DFT results

Within r²SCAN, HfCuBiS₄ [Imma] is found to have a formation energy of -0.96 eV atom⁻¹.